With DFT (r2SCAN), we obtain for monoclinic Au8 Cu2 In1 in C2/m, monoclinic an In 5p electron count per atom (filled states) of 2.4 and a centroid of the occupied In 5p PDOS (EF = 0) of -4.39 eV. Calculations on orthorhombic Co2 Ga1 Mn3 in Cmmm, orthorhombic with DFT (r2SCAN) (remark: the magnetic order is undecided) yield a highest magnetic moment on any atom of 3.32 Bohr magnetons, a μ_0M_s of 1.99 T and an absolute value of the spin polarization at EF of 6 %. With DFT (r2SCAN), we obtain for tetragonal Au1 Cu15 Zn4 in P4/mmm, tetragonal a calculated bandgap of 0.0 eV. With DFT (r2SCAN), we obtain for rhombohedral Lu1 Mo6 S8 in R-3, rhombohedral a bulk modulus B of 98 GPa. Calculations on Ho2Th in Immm with DFT (r2SCAN) yield an elastic shear modulus of 25 GPa and a modulus of elasticity in tension of 65 GPa. Calculations on β-ZrSi (+1% biaxial strain in the (010) plane) with DFT-PBEsol yield a near-Fermi-level density of states (DOS, window half-width ≈ 0.2 eV) of 0.286 states/eV per atom, an elastic strain energy of 3.645 meV/atom and a mean in-plane normal stress in the tension-positive convention of 3.308 GPa. Calculations on hexagonal Ba3 Fe2 O9 Pt1 in P63mc, hexagonal (at 300 K) with r²SCAN+U yield a cubic anharmonicity of the forces at classical thermal amplitudes as a percentage of the harmonic term of 17, a four-phonon percentage of the total scattering rate of heat-carrying phonons of 10 and a percent of lattice heat conduction due to interband phonon tunneling of 17. With DFT-PBEsol, we obtain for KNaHgF6 in P312 (remark: doubtful: differences from other cells or methods may come from unequal k-meshes, smearings or other settings) a lowest zone-center optical phonon frequency (negative if imaginary) of 51.29 cm-1. Calculations on TiCrRuAl in F-43m with DFT (r2SCAN) yield an effective density of states for holes at T = 300 K of 9.8e+18 cm⁻³, a separation of the two highest valence bands in the VBM spin channel of 0.00 eV and an energy separation between the spin-up and spin-down valence-band maxima of 0.64 eV. Calculations on rhombohedral Fe6 Si1 in R-3m, rhombohedral with DFT (r2SCAN) yield an elastic constant C11 of 310 GPa, an elastic constant C12 of 117 GPa, an elastic constant C13 of 63.6 GPa, an elastic constant C33 of 372 GPa, an elastic constant C44 of 38.4 GPa and an elastic constant C14 of 39.0 GPa. With DFT-PBEsol, we obtain for rhombohedral F6 K2 Sc1 Tl1 in R3, rhombohedral a calculated bandgap of 4.5 eV. Calculations on phosphorus incorporated on the silicon sublattice (P(Si)) in hexagonal WSi2 in P6222, hexagonal with r²SCAN with HSE06 band edges (remark: further charges may be stable) yield a (+1/0) CTL above the VBM of 0.44 eV and a (+1/0) CTL below the CBM of 0.00 eV. With N12, we obtain for cobalt incorporated on the titanium sublattice (Co(Ti)) in rhombohedral O3 Ti1 V1 in R-3, rhombohedral (1 in 8) (remark: doubtful: the moment doesn't fit the electron count, so bands are partly filled on this k-mesh) a total spin magnetic moment of the cell of 2.316 Bohr magnetons and a largest local magnetic moment (spin contribution) of 1.879 Bohr magnetons. Calculations on cubic Ag1 In1 Sc1 Zn1 in F-43m, cubic with DFT (r2SCAN) yield an average Bader volume per Sc atom of 12.0 Å^3, an average Bader volume per Ag atom of 22.1 Å^3, an average Bader volume per Zn atom of 18.8 Å^3 and an average Bader volume per In atom of 21.3 Å^3. Calculations on rhombohedral La3 Mn1 Ni8 in R3m, rhombohedral with DFT (r2SCAN) yield a magnetization M of 0.4 μ_B/atom. Calculations on Mg2Zn3Al in R-3m (+1.6% biaxial strain in the (0001) plane, other dimensions held) with DFT-PBEsol yield a lowest zone-center optical phonon frequency (negative if imaginary) of 66.14 cm-1. With DFT (r2SCAN), we obtain for rhombohedral Co4 Ta1 Ti3 in R-3m, rhombohedral an imaginary dielectric function ε2 (interband only) at 0.5 eV of 52, an imaginary dielectric function ε2 (interband only) at 0.75 eV of 30, an imaginary dielectric function ε2 (interband only) at 1 eV of 14, an imaginary dielectric function ε2 (interband only) at 1.25 eV of 12, an imaginary dielectric function ε2 (interband only) at 1.5 eV of 14 and an imaginary dielectric function ε2 (interband only) at 2 eV of 18. With DFT (r2SCAN), we obtain for tetragonal La1 O8 V2 Y1 in I-4m2, tetragonal (at 600 K) a frequency below which phonons contribute 50% of κL of 61 cm-1 and a frequency below which phonons contribute 90% of κL of 184 cm-1. Calculations on monoclinic C4H4As8 in P21/c, monoclinic with PET-OMAD-S+D3(BJ) (machine-learned potential) yield a cell volume per atom of 16 Å^3/atom. Calculations on tetragonal Ir6 Nb1 Zr1 in P4/mmm, tetragonal with DFT (r2SCAN) yield a density of states at the Fermi energy of 0.45 per eV per atom. Calculations on tetragonal Ir4 La2 Sb3 Sn1 in P-4m2, tetragonal with DFT (r2SCAN) yield a perceptual lightness L* of 72, a colour parameter a* of -2, a b* of 2 and a metric chroma C*ab of 2. Calculations on rhombohedral Hg2 Mg2 S1 Se3 in R3m, rhombohedral with hybrid DFT (HSE06) yield a calculated bandgap of 0.9 eV. Calculations on monoclinic Ag1 Bi1 Br4 in P2/m, monoclinic with r²SCAN + SOC yield a r2SCAN band gap with spin-orbit coupling of 1.14 eV. With hybrid DFT (HSE06), we obtain for orthorhombic Ge1 O4 Sr2(001) in Fddd, orthorhombic (terminated by 2 O, with Sr2Ge beneath, from the bulk band edges) a VBM depth below vacuum of 7.2 eV. Calculations on orthorhombic Fe2 Ge1 N3 in Cmc21, orthorhombic (double counting: fixed, bands: r2scan, kelvin: 600) with r²SCAN+DMFT at 600 K with a fixed double counting, paramagnetic, with an assumed rate for phonons yield a dc resistivity ρ at T = 600 K (DMFT) of 210 μΩ·cm. With DFT-PBEsol, we obtain for Zr4Au4AlGa3 in P-43m (+1% uniaxial strain along [001]) an onset energy of strong light absorption (abs. coeff. 10/μm) of 1.247 eV, an optical reflectivity at a wavelength of 589 nm of 53.80 %, an optical constant n at 589 nm of 5.174, a k (589 nm) of 2.585, an optical constant n at 193 nm of 1.515 and a k (193 nm) of 2.056. Calculations on Cs2SrCeO4 in P2/m with DFT (r2SCAN) yield a Vzz(Sr) of 10.8 ×10²¹ V/m², an asymmetry parameter of the electric field gradient at Sr of 0.53, a magnitude of the Sr quadrupole coupling constant of 79.5 MHz, a highest-frequency Sr NQR line of 12.9 MHz, a Vzz(Ce) of 23.8 ×10²¹ V/m² and an asymmetry parameter of the electric field gradient at Ce of 0.29. With r²SCAN+rVV10, we obtain for monoclinic As2 K3 S8 Sm1(11-1) in C2/c, monoclinic (K-terminated, with half a layer of K and 3 S beneath) a displacement of surface potassium atoms away from the middle of the slab of -0.29 Å. With r²SCAN+rVV10, we obtain for Y5PtBi2 in Pnma a logarithmic volume derivative of the magnetic moment of 1.62 and a bulk modulus of 63.2 GPa. Calculations on tetragonal As2 K1 P1 Zn4 in P4/mmm, tetragonal with DFT (r2SCAN) yield a Vzz(K) of -0.25 ×10²¹ V/m², an asymmetry parameter of the electric field gradient at K of 0.00, a magnitude of the K quadrupole coupling constant of 0.360 MHz, a highest-frequency K NQR line of 0.180 MHz, a Vzz(Zn) of -4.89 ×10²¹ V/m² and an asymmetry parameter of the electric field gradient at Zn of 0.55. Calculations on tetragonal Al3 Hf1 Sc12 in P4/mmm, tetragonal with DFT (r2SCAN) yield a calculated bandgap of 0.0 eV. With r²SCAN+U, we obtain for α-quartz-type FePO4 in P3121, trigonal (at 300 K) a frequency below which phonons contribute 50% of κL of 47 cm-1.